Simulation summary

r²SCAN+U+rVV10 and HSE06 gives Cs3V2Cl9 in P63/mmc a highest polar longitudinal frequency of 374 cm-1.
r²SCAN and r²SCAN+rVV10 gives SnP2Se3S3 in R3 a highest polar longitudinal frequency of 558 cm-1.
r²SCAN and r²SCAN+rVV10 predicts that beta-gallium monosulfide in P6_3/mmc, hexagonal has a highest polar longitudinal frequency of 359 cm-1.
r²SCAN gives orthorhombic strontium metaplumbate in Pnma, orthorhombic a highest polar longitudinal frequency of 594 cm-1.
r²SCAN predicts that SrTi2O5 in Cmcm has a highest polar longitudinal frequency of 757 cm-1.
r²SCAN+U and HSE06 predicts that VSiO(PO4)2 in P4/ncc, tetragonal has a highest polar longitudinal frequency of 1335 cm-1.
r²SCAN+U and HSE06 gives MnScO3 in P2_1/c, monoclinic a highest polar longitudinal frequency of 766 cm-1.
r²SCAN+U+rVV10 and HSE06 gives C12H18Mn3N4O18 in P-1, triclinic a highest polar longitudinal frequency of 3581 cm-1.